* Cd4As2Br3 (Pa-3): DFT (r2SCAN) unit cell volume 2070 Å³, number of formula units Z 8, volume per atom 28.75 Å³
* Co4O9V2 (P-3c1): PBE+U unit cell volume 309.3 Å³, number of atoms in the cell 30
* rutile O2W (P4_2/mnm): DFT (LDA) unit cell volume (6 atoms) 64.87 Å³
* H2O2Zn2 (Pmn2_1): DFT (r2SCAN) volume of the unit cell (Z = 2) 128.3 Å³
* Pd3AuBi2Sb6 (R-3): DFT-PBEsol unit-cell volume (hexagonal axes, Z = 3) 852.3 Å³, volume per atom 23.68 Å³
* antifluorite K2ReBr6 (Fm-3m): DFT (r2SCAN) (remark: not the ground state) volume of the conventional unit cell (36 atoms) 1142 Å³
* Ca4CuBN4 (P4/mmm): DFT-PBE volume of the unit cell 149.9 Å³, number of formula units Z 1
* SrZnAsI (R-3m): r2SCAN+D3(BJ) unit-cell volume (hexagonal axes) 707.9 Å³, number of formula units Z 6
* SbSnTe (P4/nmm): DFT (r2SCAN) cell volume V (12 atoms) 377.8 Å³
* CsInTe2 (C2/c): r2SCAN+rVV10 volume of the conventional unit cell (Z = 16) 2746 Å³
* AgAl5S8 (F-43m): DFT (r2SCAN) unit cell volume 1037 Å³, number of formula units Z 4, volume per atom 18.51 Å³
* Fe5MgO24V6 (P1): r2SCAN+U volume of the unit cell 466.6 Å³, number of formula units Z 1, volume per atom 12.96 Å³
* Al2AsO8P (Cmmm): DFT (r2SCAN) volume of the unit cell (Z = 2) 203.6 Å³
* Mg2CoSn (P63/mmc): SevenNet-0 (machine-learned potential) unit cell volume (8 atoms) 145.4 Å³, volume per atom 18.18 Å³
* MgTi2Ni2 (P4/mbm): DFT (r2SCAN) volume of the conventional unit cell 145.8 Å³, number of formula units Z 2, volume per atom 14.58 Å³
* CoCuMo2Ni4 (P4/mmm): DFT-PBEsol unit cell volume (8 atoms) 93.41 Å³
* Bi2SnTe5 (P-3m1): r2SCAN+rVV10 cell volume V (24 atoms) 815.8 Å³
* Ga3LaPt (Fmm2): DFT (r2SCAN) conventional cell volume (20 atoms) 401.0 Å³
* Ga2SeTe3Zn (P1): HSEsol unit cell volume (Z = 1) 196.2 Å³
* CoCu2Ni4 (C2/m): hybrid DFT (HSE06) (remark: doubtful: the cell isn't fully relaxed) unit cell volume (14 atoms) 163.2 Å³
* CuNiO2 (C2/m): DFT-PBEsol cell volume V 74.29 Å³, number of atoms in the cell 8
* Zn6S3Se2Te (P31m): Stillinger-Weber (force field) unit-cell volume 268.3 Å³, number of formula units Z 1, volume per atom 22.36 Å³
* CsNb2NdO7 (P4/mmm): DFT (r2SCAN) cell volume (11 atoms) 171.1 Å³
* CaGaIrO6Sr (Cm): DFT-PBEsol unit cell volume 231.8 Å³, number of formula units Z 2, volume per atom 11.59 Å³